Simulation summary

Zr₃AgZn₂ (P4/mmm, no. 123), (001) in-plane biaxial strain of -1.6% by PBEsol => frequency of the lowest Γ-point optical mode (negative values denote imaginary frequencies) 74.28 1/cm
CsInTe₂ (C2, no. 5) by PET-OMAD-S (machine-learned potential) => frequency of the lowest Γ-point optical mode (negative values denote imaginary frequencies) 18.36 1/cm
Mg3InN3 (P63/mmc) by r2SCAN => frequency of the lowest Γ-point optical mode (negative values denote imaginary frequencies) -25.87 1/cm
Hg4CdTe5 (I-4m2) by PBEsol => frequency of the lowest Γ-point optical mode (negative values denote imaginary frequencies) 19.58 1/cm